Simulation summary

Mn2CoSe4 (C2/m) by r²SCAN => mean Bader basin volume V_Bader of Co 11.2 Å^3, mean Bader basin volume V_Bader of Mn 11.1 Å^3, mean Bader basin volume V_Bader of Se 24.7 Å^3
YLa6S8 (Fm-3m) by r2SCAN+rVV10 => ε2 at 3 eV excluding the intraband (Drude) term 1.4, ε2 at 5 eV excluding the intraband (Drude) term 4.5
VCaBr5Cl (P1) by r2SCANh => magnetization M 0.12 μ_B/atom
Cu2MgSiTe4 (Amm2), on the lattice of MgCu2GeTe4 by optB88-vdW => DOS near EF (about ±0.2 eV) 0.311 states/eV per atom
SnCdCuAgS4 (I-4), (100) surface plane by r²SCAN => E_surf 0.67 J m-2
4H(a)-TaSe2, 2D sheet, 4 layers by r2SCAN+rVV10 => cleavage energy Ecl 0.40 J m-2
c-Si, point defect In(Si) by HSE (remark: shallow levels aren't counted) => upper limit of the stable charge-state range 0 e, lowest stable charge state q_min -1 e
RhAsSe (P213) by r2SCAN shifted to the HSE06 gap => 589 nm absorption coefficient due to k-conserving transitions 11 per μm, ideal solar conversion efficiency of a 0.5 micron thick PV cell without phonon-assisted absorption 17.2 %
ZnRuCoTi (P4mm) by r²SCAN => plasma frequency ωp 2.98 eV, Fermi velocity vF (rms) 2.98 ×10⁵ m/s, ρ0 × λ 17.9 ×10⁻¹⁶ Ω m², min. plasma freq. 1.56 eV, maximum plasma frequency 3.48 eV, resistivity scaling figure of merit ρλ for the best axis 13.3 ×10⁻¹⁶ Ω m²
Ag8Ba3 (Immm), point defect Pd(Ag) (site 3 of 4), 12.5% Pd by BEEF-vdW => DOS near EF (about ±0.4 eV) 0.377 states/eV per atom
Ga2Ge2O12C2 (C2) by r2SCAN+rVV10 => magnetization M 0.00 μ_B/atom
Ti4CoGe3 (I4/mcm), (101) surface, 6.6 Å film by HSE => calculated band gap 0.00 eV
Co5Ga (C2/m) by r²SCAN => cell volume per atom 11.3 Å³ per atom
InTe2 (P-3m1) by r²SCAN => cell volume per atom 30.4 Å³ per atom
CrBa2O5 (I4mm) by r²SCAN => per-atom electron population of the occupied Ba(5p) states 5.9, band center ε_5p − E_VBM of occupied Ba states -10.84 eV, per-atom electron population of the occupied Cr(3d) states 3.9, band center ε_3d − E_VBM of occupied Cr states -4.21 eV, per-atom electron population of the occupied O(2p) states 4.9, band center ε_2p − E_VBM of occupied O states -2.28 eV
ZnAgPd2 (P4/mmm) by r2SCAN+D3(BJ)-ATM (remark: doubtful) => avg. Fermi velocity vF 10.28 10⁵ m/s
HfLiRbS3 (Cmcm), point defect Mg(Li), in the growth that favours it most by r2SCAN with HSE06 band edges (remark: further charges may be stable) => formation energy for EF in the middle of the band gap -0.44 eV
TaTiBa2O6 (Immm) by r2SCAN+U => splitting between the top valence band and the next same-spin band 2.68 eV
MgGeTeO6 (P-31c), point defect v(O), in equilibrium with the phases into which the crystal would decompose by r2SCAN with HSE06 band edges (remark: further charges may be stable) => formation energy for EF in the middle of the band gap 2.29 eV
Y3AuIn2 (P4/mmm) by r²SCAN => dNN(Y–Au) 3.09 Å, dNN(Y–In) 3.28 Å
GaBiTe3 (P21/m) by r2SCAN+rVV10 => energy above the convex hull 110 meV atom⁻¹, cohesive energy (E_coh) 2.83 eV per atom, D_calc 6.01 g/cm3, formation energy with SOC -0.174 eV per atom
Zn5Ag (Amm2) by r²SCAN => N(EF) 0.20 per eV per atom
Pt5Sc (P6/mmm) by vdW-DF-cx => cell volume per atom 17.5 Å³ per atom
LaSr4AsSe4 (P42/m) by HSE => calculated band gap 1.29 eV
MgHgCd2Se4 (I-42m), interstitial H by r2SCAN+rVV10 with HSE06 band edges => (+1/0) charge transition level above the VBM 1.59 eV, (+1/0) charge transition level below the CBM 0.01 eV
Al2CuV (P4/mmm) by r²SCAN => DOS near EF (about ±0.2 eV) 0.364 states/eV per atom, avg. Fermi velocity vF 4.136 10⁵ m/s, directionally averaged bare plasma frequency 4.087 eV, basal-plane Drude plasma energy ħω_p 4.025 eV, bare c-axis plasma frequency ωp,c 4.207 eV, orientationally averaged ρλ figure of merit 16.66 10⁻¹⁶ Ω m²
Au2CaCl8 (C2/c) by r2SCAN+rVV10 => cell volume per atom 27.0 Å³ per atom
hR24-WB3 by BLYP => cell volume per atom 9.5 Å³ per atom
C6H4BrNO3 (P21/c) by r2SCAN+rVV10 => energy above the convex hull 561 meV atom⁻¹, cohesive energy (E_coh) 4.79 eV per atom, D_calc 2.09 g/cm3
amorphous Si0.848C0.152:H (34 at.% H, mass density 2.097 g cm⁻³) by r2SCAN+rVV10 (remark: a learned potential made the glass; the alloy has partly unmixed; this method failed its lab check; its conductivities tend to be low) => vibrational thermal conductivity at 100 K in the Allen–Feldman model 0.356 W/mK, vibrational thermal conductivity at 150 K in the Allen–Feldman model 0.458 W/mK, vibrational thermal conductivity at 200 K in the Allen–Feldman model 0.516 W/mK, vibrational thermal conductivity at 250 K in the Allen–Feldman model 0.552 W/mK, vibrational thermal conductivity at 400 K in the Allen–Feldman model 0.599 W/mK, vibrational thermal conductivity at 500 K in the Allen–Feldman model 0.612 W/mK
TlCaMnCl5 (C2/c) by r2SCAN+U+rVV10 shifted to the HSE06 gap => n at 589 nm along the indicatrix axis 25° from the crystallographic c axis 1.77, refractive index at 589 nm for light polarized at 47° to a 1.80, refractive index nb at 589 nm 1.81
Ca2MnSbO6 (P21/m), neutral Sb vacancy, Sb-rich by r2SCAN+U => E_form 6.42 eV